Calculated properties

## AlGa2P2Sb (Cm)
LDA results
enthalpy of formation: -0.35 eV atom⁻¹

## Zr4PtAu (P4/mcc)
r²SCAN results
DOS at the Fermi level: 0.94 per eV per atom

## chalcopyrite CuFeS2
r²SCAN0 results
Debye temperature θD: 325 K
experiment: Debye temperature 294 K (chalcopyrite)

## Mo3Pt2N (P4_132, no. 213)
r²SCAN results
bulk modulus B: 318 GPa

## K2NiF4-type Ba2SnO4, Pb(Sn) defect, 1-in-5 replacement
HSE results
substitution energy: 2.89 eV

## Y3Mg3IrPd2 (P-62m, no. 189)
r²SCAN results
ε2^inter(3 eV): 11
ε2^inter(5 eV): 5.2

## Ag2ZnGeTe4 (I-4, no. 82)
a search for surface states (r²SCAN+rVV10) results
remark: a learned potential puts a cut that couldn't be used 0.11 J/m² lower; a narrow gap among heavy atoms, without spin-orbit coupling
computed extent of unoccupied surface states into the band gap: 0.00 eV
computed intrusion of filled surface bands into the bulk gap: 0.00 eV
computed energy range of the band gap covered by surface states: 0.00 eV

## CuGe13Si17P (Pm, no. 6)
r²SCAN results
worst-axis ρ0λ: 583 ×10⁻¹⁶ Ω m²

## monoclinic HfO2, Ba(Hf)–N(O) complex
PBE0 results
remark: the host may rearrange around Ba_Hf(0)
E_bind for Ba(Hf)^{×} + N(O)^{••} ⇌ (Ba(Hf)-N(O))^{••} (isolated defects minus complex): 3.10 eV

## CoMo3 (Immm, no. 71)
EAM (force field) results
frequency of the lowest Γ-point optical mode (negative values denote imaginary frequencies): 134.5 cm^-1

## SiH3BrClF (Pnma, no. 62)
r²SCAN+rVV10 results
CBM effective mass: 3.36 m_e

## W2TiS5Te (Cm, no. 8), (001) biaxial strain, ε = +1%
HSE06+D3 results
computed band gap Eg: 0.72 eV